Simulation summary

[PBEsol] MoNbSi2 [No. 166]: conventional cell volume (hexagonal axes) = 190.5 Å³, number of formula units Z = 3, volume per atom = 15.87 Å³
[PBEsol+D3(BJ)] AlB2N3 [No. 119]: volume of the conventional unit cell (12 atoms) = 86.57 Å³
[PET-OMat-S (machine-learned potential)] Ti2Rh2ZnCu [C2/m]: unit cell volume = 176.9 Å³, number of atoms in the cell = 12, volume per atom = 14.74 Å³
[PBE0] behierite (tantalum orthoborate): conventional cell volume = 211.2 Å³, number of atoms in the cell = 24